Simulation summary

## NbZr2TiN4 (Pmm2)
MS2 results
unit cell volume: 87.90 Å³
number of formula units Z: 1
volume per atom: 10.99 Å³

## AlGa4AsP4 (Imm2)
GFN1-xTB (tight binding) results
unit cell volume: 450.0 Å³
number of formula units Z: 2
volume per atom: 22.50 Å³

## wurtzite magnesium selenide (P63mc)
PET-OMat-S (machine-learned potential) results
unit cell volume (4 atoms): 107.8 Å³
volume per atom: 26.95 Å³

## Ti4MoC5 (titanium molybdenum carbide) (C2/m)
DFT (r2SCAN) results
unit cell volume (Z = 2): 202.4 Å³
volume per atom: 10.12 Å³

## Li2TlGaSe4 (Ama2)
DFT-PBEsol results
unit cell volume: 793.7 Å³
number of formula units Z: 4

## NbVO5 (P21/m)
r2SCAN+D3(BJ) results
unit cell volume (14 atoms): 181.9 Å³
volume per atom: 12.99 Å³

## Pt-Al compound Pt2Al3 (P-3m1)
rVV10 results
unit cell volume (Z = 1): 83.30 Å³
volume per atom: 16.66 Å³

## Li3GaF6 (Cm)
DFT (r2SCAN) results
unit cell volume: 203.8 Å³
number of formula units Z: 2